Simulation summary

formula & symmetry & case & functional & remark & formation energy with Fermi level in mid gap [eV] \\
\hline
Sr$_4$SbAsO & I4mm, No. 107 & $\mathrm{C_{As}}$, under the most favorable growth conditions for the defect & r²SCAN+rVV10 with HSE06 band edges & - & 2.79 \\
HgP$_2$ & P4$_3$2$_1$2, No. 96 & $\mathrm{N_{P}}$, Wyckoff position 8b at (0.02, 0.02, 0.63), most favourable chemical potential limit for the defect & r²SCAN with HSE06 band edges & - & 1.92 \\
As$_2$SO$_6$ & P2$_1$2$_1$2, No. 18 & $\mathrm{Cl_{O}}$, Wyckoff position 4c at (0.12, 0.09, 0.37), growth conditions giving the defect its lowest formation energy & r²SCAN+rVV10 with HSE06 band edges & - & 1.22 \\
magnesium tin nitride & I$\bar{4}$2d, No. 122 & $\mathrm{V_{N}}$, atomic chemical potentials pinned by the products of host decomposition & r²SCAN with HSE06 band edges & - & 0.73 \\
Cu2Al2Se3S & C2 & Se on S's site, in the growth that favours it most & r²SCAN with HSE06 band edges & - & -0.02 \\
tellurium trioxide & R$\bar{3}$c, No. 167 & $\mathrm{O_{i}}$, atomic chemical potentials pinned by the products of host decomposition & r²SCAN with HSE06 band edges & - & 2.79 \\
tetragonal platinum(II) sulfide & - & $\mathrm{P_{S}}$, under the most favorable growth conditions for the defect & r²SCAN with HSE06 band edges & further charges may be stable & 0.59 \\
Bi$_2$P$_4$O$_{13}$ & C2/c, No. 15 & $\mathrm{F_{O}}$, Wyckoff position 8f (0.11, 0.49, 0.39), at the chemical potential limit most favorable to the defect & r²SCAN with HSE06 band edges & further charges may be stable & 0.36 \\
CuPt-ordered In2AsP & R3m & P on As's site, in the growth that favours it most & r²SCAN+rVV10 with HSE06 band edges & - & 0.14 \\
Bi$_{14}$O$_{16}$(SeO$_4$)$_5$ & C2, No. 5 & $\mathrm{Cl_{O}}$, 4c site (0.23, 0.22, 0.31), in equilibrium with the host's decomposition products & r²SCAN with HSE06 band edges & further charges may be stable & 1.50 \\
double perovskite Sr$_2$YSbO$_6$ & - & $\mathrm{Er_{Y}}$, under the most favorable growth conditions for the defect & r²SCAN with HSE06 band edges & further charges may be stable & 0.09 \\
magnesium chloride diammoniate & C2/m, No. 12 & $\mathrm{V_{H}}$, 8j site, fractional coordinates 0.19, 0.4, 0.86, in equilibrium with the competing phases the host would decompose into & r²SCAN+rVV10 with HSE06 band edges & The perfect crystal gains by a distortion that a defect or a carrier set off in another calculation, so it is probably unstable at 0 K, and these numbers are for the undistorted form & 2.20 \\
Ba3SiO5 & I4/mcm & O vacancy, site 4c at 0 0 0, in the growth that favours it most & r²SCAN with HSE06 band edges & further charges may be stable & -0.27 \\
alpha-magnesium orthogermanate & - & $\mathrm{Ge_{i}}$, under the most favorable growth conditions for the defect & r²SCAN with HSE06 band edges & - & 3.20 \\
Ca$_4$TiN$_4$ & P$\bar{1}$, No. 2 & $\mathrm{H_{i}}$, under the most favorable growth conditions for the defect & r²SCAN with HSE06 band edges & further charges may be stable & 0.42 \\
β-GaS & P63/mmc & F on S's site, in the growth that favours it most & r²SCAN+rVV10 with HSE06 band edges & - & 1.77 \\
GeAsSe & Pnna & Sb on Se's site, in the growth that favours it most & r²SCAN+rVV10 with HSE06 band edges & - & 1.05 \\
Cu$_2$ScGaO$_4$ & P$\bar{3}$m1, No. 164 & $\mathrm{V_{Cu}}$, under the most favorable growth conditions for the defect & r²SCAN with HSE06 band edges & - & 0.72 \\
majindeite (Mg$_2$Mo$_3$O$_8$) & - & $\mathrm{N_{O}}$, Wyckoff position 2b at (1/3, 2/3, 0.82), growth conditions that minimize the defect formation energy & r²SCAN with HSE06 band edges & - & 1.44 \\
ZrCoBi & F$\bar{4}$3m, No. 216 & $\mathrm{V_{Bi}}$, under the most favorable growth conditions for the defect & r²SCAN with HSE06 band edges & - & 4.57 \\
MgSiAsP & I2$_1$2$_1$2$_1$, No. 24 & $\mathrm{Li_{Mg}}$, under the most favorable growth conditions for the defect & r²SCAN with HSE06 band edges & - & 0.56 \\
ordered MgBr$_{0.5}$Cl$_{1.5}$ & R$\bar{3}$m, No. 166 & $\mathrm{O_{Cl}}$, under the most favorable growth conditions for the defect & r²SCAN+rVV10 with HSE06 band edges & - & 1.51 \\
Sr$_3$GaN$_3$ & P6$_3$/m, No. 176 & $\mathrm{La_{Sr}}$, under the most favorable growth conditions for the defect & r²SCAN with HSE06 band edges & - & -0.69 \\
Ca$_3$SiO & Imma, No. 74 & $\mathrm{O_{Si}}$, under the most favorable growth conditions for the defect & r²SCAN with HSE06 band edges & further charges may be stable & 2.53 \\
ordered SnTe$_{0.5}$S$_{1.5}$ & C2/m, No. 12 & $\mathrm{V_{S}}$, Wyckoff position 8j (0.22, 0.25, 0.67), chemical potential limit giving the lowest defect formation energy & r²SCAN+rVV10 with HSE06 band edges & further charges may be stable & 0.67 \\
zinc-blende CdS & F-43m & O on S's site, in the growth that favours it most & r²SCAN with HSE06 band edges & - & 0.50 \\
stannite Cu2ZnGeSe4 & I-42m & Zn on Cu's site, in the growth that favours it most & r²SCAN with HSE06 band edges & - & 0.33 \\
CaMg(AsO4)F & C2/c & As vacancy, in the growth that favours it most & r²SCAN with HSE06 band edges & - & 6.23 \\
perovskite BaZrS3 & Pnma & N on S's site, site 4c at 0.5 0.25 0.56, in the growth that favours it most & r²SCAN+rVV10 with HSE06 band edges & - & 2.12 \\
Ag$_2$CuPS$_4$ & I$\bar{4}$, No. 82 & $\mathrm{V_{Ag}}$, Wyckoff position 2c at (0, 0.5, 0.25), growth conditions giving the defect its lowest formation energy & r²SCAN with HSE06 band edges & - & -0.44 \\
ordered BeSe$_{0.5}$S$_{0.5}$ & I$\bar{4}$2d, No. 122 & $\mathrm{F_{Se}}$, under the most favorable growth conditions for the defect & r²SCAN with HSE06 band edges & - & 1.74 \\
zinc-blende AlP & F-43m & S on P's site, in the growth that favours it most & r²SCAN with HSE06 band edges & further charges may be stable & -0.17 \\